Computed values

KCaCrO4 (P21/m)
functional: HSE06
sizes of the largest moments within atomic spheres (Cr): 0.77 μB

Ba4GaNb3O12 (No. 229)
functional: HSE06
sizes of the largest moments within atomic spheres (Nb): 0.32 μB

RbNi4(PO4)3 (Pnnm)
functional: HSE06
sizes of the largest moments within atomic spheres (Ni): 1.73 μB

Li5Fe3O2F10 (No. 1)
functional: HSE06
sizes of the largest moments within atomic spheres (Fe): 4.06 μB
sizes of the largest moments within atomic spheres (F): 0.12 μB